At the rev-vdW-DF2 level, hexagonal MoWTe₄ in P-6m2, no. 187 shows a unit-cell volume (6 atoms) of 153.9 Å³ and a volume per atom of 25.65 Å³.
At the PBEsol level, rhombohedral Ga₂SbBi in R3m, no. 160 shows a volume of the conventional unit cell (hexagonal axes, Z = 3) of 361.1 Å³ and a volume per atom of 30.09 Å³.
At the HSE06 level, tetragonal GaCuGeS₄ in I-4, no. 82 shows a unit cell volume of 286.7 Å³ and a number of formula units Z of 2.
According to PBEsol, ErCo2Si2 in I4/mmm has a unit cell volume of 140.9 Å³, a number of formula units Z of 2 and a volume per atom of 14.09 Å³.